Computed values

formula  symmetry  functional  result
Y2Si3  Cmcm, orthorhombic  DFT-r2SCAN  unit cell volume (Z = 4) 400.6 Å³
SrClBr  R-3m, rhombohedral  DFT (LDA)  unit-cell volume (hexagonal axes) 516.4 Å³; number of atoms in the cell 18
cubic ZrN  -  DFT-r2SCAN  conventional cell volume (8 atoms) 96.56 Å³
Gd2S3-type Sc2O3  Pnma  SevenNet-0+D3(BJ) (machine-learned potential)  conventional cell volume (20 atoms) 203.5 Å³
CaTi2Te5  P2/c, monoclinic  DFT-r2SCAN  conventional cell volume 2028 Å³; number of atoms in the cell 64
ordered Ba0.5Sr0.5LaAu4  Immm, orthorhombic  BEEF-vdW  cell volume (24 atoms) 648.9 Å³
iridarsenite (IrAs2)  P21/c, monoclinic  DFT-PBEsol  unit cell volume 209.0 Å³; number of formula units Z 4
Cs3Sb2Br6Cl3  P-3m1  r2SCAN+rVV10  unit cell volume (Z = 1) 486.8 Å³